DFT results

Compound, Method, Remark, Result
amorphous Zr32Ge5Te63 oxide, r2SCAN with HSE06's shift, a learned potential made the glass, calculated Tauc gap 3.84 eV; refractive index at 633 nm 2.093
"Se-Si glass (12 at.% Si, balance Se)", r2SCAN with HSE06's shift, "a learned potential made the glass; this method failed a lab check: Tauc gap, between like materials", calculated Tauc gap 1.467 eV
Si39.6Al2.5O7.5N50.3 glass, r2SCAN with HSE06's shift, a learned potential made the glass, calculated Tauc gap 4.726 eV; refractive index at 633 nm 1.974
Hf-Ti-Nb-O glass (cation ratio Hf:Ti:Nb = 67:23:10), r2SCAN with HSE06's shift, a learned potential made the glass, calculated Tauc gap 4.241 eV; refractive index at 633 nm 2.168